Crystal, Symmetry, Theory, Pb 6s electron count per atom (filled states), Normalized first moment of the occupied Pb 6s projected density of states about the VBM [eV], Pb 6p electron count per atom (filled states), Normalized first moment of the occupied Pb 6p projected density of states about the VBM [eV], Gd 5d electron count per atom (filled states), Normalized first moment of the occupied Gd 5d projected density of states about the VBM [eV]
cubic Pb2GdAl3O8, "Pn-3m, #224", DFT-r2SCAN, 1.8, -5.45, 0.9, -2.30, 1.1, -2.38